Calculated properties

Calculations on amorphous Ta52Mo38Ni10 with DFT (r2SCAN) (remark: a learned potential made the glass; some cells are partly ordered) yield a Kubo–Greenwood ρ_dc at 300 K of 128 μΩ cm.
Calculations on CsAlS2 (space group C2/c) (+2.4% uniaxial strain along [010], other dimensions held) with DFT (PBEsol) yield a theoretical bandgap energy of 3.38 eV.
With r2SCAN+U, we obtain for UPbF6 (space group Fm-3m, no. 225) a splitting between the top valence band and the next same-spin band of 0.16 eV and a separation of the valence-band edges of the two spin channels of 2.33 eV.
With DFT (r2SCAN), we obtain for Ru4Mn2N (space group P-3m1, no. 164) a ρ of 10.31 g cm⁻³, a formation energy with respect to competing phases of 47 meV atom⁻¹, a cohesive energy of 5.38 eV atom⁻¹ and an electronic density of states at the Fermi level N(E_F) of 0.72 per eV per atom.
Calculations on TaAs2(100) (C2/m) on a SiC(110) (F-43m) substrate with r2SCAN+rVV10 yield a closest atomic contact across the interface of 2.02 Å and an interface dipole Δ of -0.13 eV.
Calculations on V3B3C (space group Cmcm, no. 63) with DFT (r2SCAN) yield a reflectance (λ = 450 nm) of 50 %, a reflectance (λ = 550 nm) of 57 %, a reflectance (λ = 633 nm) of 57 % and a reflectance (λ = 650 nm) of 58 %.
Calculations on the InGaP (In fraction 0.5)/In0.8125Al0.0625Ga0.125P heterojunction, (001) orientation, at the in-plane lattice constant of GaAs with HSE06+SOC yield a CBO (In0.8125Al0.0625Ga0.125P relative to In0.5Ga0.5P) of -0.210 eV, a VBO (In0.5Ga0.5P relative to In0.8125Al0.0625Ga0.125P) of -0.0758 eV, a theoretical band gap of In0.5Ga0.5P of 1.94 eV and a theoretical band gap of In0.8125Al0.0625Ga0.125P of 1.65 eV.
Calculations on Li3PaSn2Te6 (space group C2/m) with r2SCAN+rVV10 shifted to the HSE06 gap yield a theoretical optical absorption onset relative to E_g of 0.41 eV, a threshold energy for direct absorption of 10 per micrometer of 1.76 eV, an α at 589 nm (direct transitions only) of 14 per μm and an ideal PCE at 0.5 μm absorber thickness (direct transitions only) of 22.1 %.
Calculations on PuLaH2Cl4 (space group P-6m2, no. 187) with r2SCAN+rVV10 yield a V_zz(La) of 11.2 ×10²¹ V/m², an asymmetry parameter of the electric field gradient at La of 0.00, a magnitude of the La quadrupole coupling constant of 55.6 MHz and a highest NQR transition frequency for La of 11.9 MHz.
Calculations on holes in K3Y(BO3)2 (space group Pnnm) with HSE06+SOC yield a (S²σ/τ)_max at T = 300 K of 7.8 ×10¹⁰ W/(m K² s), a (S²σ/τ)_max at T = 600 K of 18 ×10¹⁰ W/(m K² s) and a (S²σ/τ)_max at T = 900 K of 23 ×10¹⁰ W/(m K² s).
Calculations on Co_Ge in germanium disulfide (space group I-42d, no. 122) (defect formation energy minimized over growth conditions) with r2SCAN with HSE06 band edges yield a formation energy at the VBM for charge state +2 of 1.38 eV, a formation energy at the VBM for charge state +1 of 1.25 eV, a formation energy at the VBM for charge state 0 of 1.78 eV, a formation energy at the VBM for charge state -1 of 3.12 eV, a formation energy at the VBM for charge state -2 of 5.54 eV and a formation energy at the VBM for charge state -3 of 8.93 eV.
With PBEsol+SOC, we obtain for Cr2WNi9 (space group P-3m1) a magnetic moment per atom of 0.52 μB per atom.